Calculated properties

* Cu2Al4S7 [#5]: HSE06 total magnetic moment 0.00 μB per formula unit
* Bi2Ge3O9 [P63/m]: HSE06+D3 net magnetic moment 0.00 μB per formula unit
* KYO2 [#166]: r²SCAN total magnetic moment per formula unit 0.00 μB
* Pb2AlTaO6 [#225]: r²SCAN magnetic moment per formula unit 0.00 μB
* quaternary Heusler MnRhCoSn: PBEsol total magnetic moment 5.01 μB/formula unit
* Bi2ScIrO8 [#65]: r²SCAN magnetic moment per formula unit 1.40 μB
* Sr7Cu4Tc6O21 [P2/c]: r2SCAN+U magnetic moment 0.00 μB/formula unit
* MnO [Pmc21]: PBE total spin moment 0.00 μB/formula unit
* CoFe [Cmme]: PBEsol (remark: another spin order may be lower) total magnetic moment per formula unit 4.19 μB
* Cs4RuO4 [#12]: HSE06 (remark: other calculations of this phase find no net moment) net moment per formula unit 2.00 μB
* TmTh2Pt2AgPbSn2 [#156]: HSEsol (remark: 4f moments left out) net moment 0.00 μB/formula unit
* CaCrMnP2 [#119]: optB86b-vdW (remark: other calculations of this phase find no net moment) net magnetic moment 3.05 μB per formula unit
* AuCrF3 [#123]: r2SCAN+U total spin moment 0.00 μB/formula unit
* SrDy3Si4 [#59]: r2SCAN+rVV10 (remark: 4f moments left out) total magnetic moment 0.00 μB per formula unit
* FePdPt9Cr2Te20 [#156]: r²SCAN magnetic moment 2.93 μB/formula unit
* Ge3TeS2 [#62]: r²SCAN magnetic moment per formula unit 0.00 μB
* Na3MoO4 [#121]: LDA (remark: another spin order may be lower) magnetic moment per formula unit 0.97 μB
* Sb3S4Cl [#12]: r2SCAN+rVV10 total spin moment 0.00 μB per formula unit
* MnGe2 [#12]: HSE06 (remark: other calculations of this phase find no net moment) total spin moment 1.00 μB per formula unit
* MgCd4Te5 [#119]: HSE06 net moment 0.00 μB/formula unit
* ScAg3GaBi3 [#99]: r2SCAN+rVV10 net moment per formula unit 0.00 μB
* Sr3Ni2O5 [#71]: r2SCAN+U+rVV10 total magnetic moment 0.00 μB/formula unit
* LiFeSn2O6 [R3]: WC (remark: not the ground state) total magnetic moment 5.0 μB/formula unit
* Pb18TiSiO22 [#79]: HSE06+D3 magnetic moment 0.00 μB/formula unit
* TaVTe [#129]: PBE total spin moment per formula unit 0.00 μB
* FeC2N2S2 [#2]: MS1 total spin moment 0.00 μB/formula unit
* ZrTi4N6 [#63]: PBEsol magnetic moment 0.00 μB per formula unit
* Os6B7H [#194]: r²SCAN magnetic moment 0.00 μB/formula unit
* CuGaO3 [#71]: r²SCAN magnetic moment 0.00 μB per formula unit
* RbCu2FeF6 [Fm-3m]: PBE+U (remark: another spin order may be lower) net moment 5.0 μB per formula unit
* CoNi5O8 [#216]: r²SCAN (remark: another spin order may be lower) net moment 10.94 μB/formula unit
* PdF5 [#15]: r2SCAN+rVV10 net magnetic moment 1.00 μB/formula unit